Calculated properties

Calculations on ordered GaP₀.₂₅As₀.₇₅ in P3m1, trigonal with PBE yield a unit-cell volume of 183.8 Å³, a number of atoms in the cell of 8 and a volume per atom of 22.98 Å³.
With OFR2, we obtain for AuBiMg in P3m1, trigonal a cell volume V (3 atoms) of 69.82 Å³.
Calculations on COTa₂ in P6̄m2, hexagonal with PBEsol yield a unit-cell volume of 44.31 Å³ and a number of atoms in the cell of 4.
With r2SCAN+D3(BJ)-ATM, we obtain for Se₂Y₃ in R3̄c, rhombohedral a volume of the conventional unit cell (hexagonal axes) of 810.0 Å³ and a number of atoms in the cell of 30.
With r2SCAN, we obtain for CdNa₄O₃ in Cc, monoclinic a unit cell volume (Z = 4) of 506.2 Å³.
With r2SCAN+U, we obtain for CrNiO₄ in Cmcm, orthorhombic a volume of the unit cell (Z = 4) of 277.2 Å³ and a volume per atom of 11.55 Å³.
With HISS, we obtain for Al₃Fe₂Si in Fd3̄m, cubic a unit-cell volume of 1183 Å³, a number of formula units Z of 16 and a volume per atom of 12.32 Å³.
With SevenNet-l3i5 (machine-learned potential), we obtain for Mo4Ir3Pt in Fmm2 a unit cell volume (Z = 4) of 484.7 Å³.
With r2SCAN, we obtain for Al₃FO₆Si in R3m, rhombohedral a cell volume V (hexagonal axes, Z = 3) of 346.8 Å³.
With r2SCAN+U, we obtain for Co3Mn7O16 in Pm a cell volume (Z = 1) of 265.7 Å³.
Calculations on CdHgSe₂ in Cm, monoclinic with Stillinger-Weber (force field) yield a unit cell volume of 446.6 Å³ and a number of formula units Z of 4.
Calculations on ClIO₂Tl₂ in Pmm2, orthorhombic with LDA yield a cell volume V of 136.1 Å³ and a number of formula units Z of 1.
With HSE06, we obtain for IrPTe in P2₁3, cubic a cell volume (Z = 4) of 218.9 Å³ and a volume per atom of 18.24 Å³.
Calculations on BrLi in P4₂/mnm, tetragonal with BLYP yield a cell volume of 223.0 Å³ and a number of atoms in the cell of 8.
With r2SCAN, we obtain for Au2Al in Pnma a volume of the unit cell of 197.8 Å³, a number of formula units Z of 4 and a volume per atom of 16.48 Å³.
With PBEsol, we obtain for Cl₃KNa₂ in Immm, orthorhombic a unit cell volume (12 atoms) of 298.9 Å³.